Computed values

According to r²SCAN+rVV10, BaAgP (space group P6₃/mmc, No. 194) has an E above hull of 0.0 meV atom⁻¹, an E_coh of 3.87 eV/atom and a mass density of 5.95 g/cm³.

At the DFT (r2SCAN) level, HfTiPd14 (space group P4/mmm) shows a colour parameter L* of 83, an a* coordinate in CIELAB color space of -1, a CIELAB b* of 3 and a C* of 3.

According to r²SCAN+rVV10, HfNi₄As₄ (space group Pm, No. 6) has an E_coh of 4.75 eV/atom and a total density of states (TDOS) at EF of 0.496 per eV per atom.

According to DFT (r2SCAN), RhPd₃Zn₄ (space group Pmmm, No. 47) has an average Bader volume of Rh of 16.7 Å3, an average Bader volume of Pd of 16.5 Å3 and an average Bader volume of Zn of 10.9 Å3.